* Ca5In2N4 (Cmce), (010) surface, ending in half a plane of Ca over InN: r2SCAN Δz of surface Ca (positive away from the slab center) -0.06 angstrom
* CuGa3As2Te2(114) surface (P-4m2), outermost layer CuGa3As2Te2, subsurface CuGa3As2Te2: r²SCAN+rVV10 Δz of surface As (positive away from the slab center) 0.15 angstrom, Δz of surface Cu (positive away from the slab center) -0.50 angstrom
* Ba4Fe3Se10(001) surface (P2_1/c), outermost layer Se, subsurface Ba: r²SCAN+rVV10 Δz of surface Se (positive away from the slab center) -0.08 angstrom
* Fe2VSn(110) surface (Fm-3m), outermost layer Fe2VSn, subsurface Fe2VSn: r2SCAN Δz of surface Fe (positive away from the slab center) 0.00 angstrom, Δz of surface V (positive away from the slab center) -0.22 angstrom, Δz of surface Sn (positive away from the slab center) 0.26 angstrom
* ordered MnGa0.25Al0.75(112) surface (Pmmm), outermost layer Mn4GaAl3, subsurface Mn4GaAl3: r2SCAN Δz of surface Al (positive away from the slab center) 0.12 angstrom, Δz of surface Mn (positive away from the slab center) 0.03 angstrom, Δz of surface Ga (positive away from the slab center) 0.13 angstrom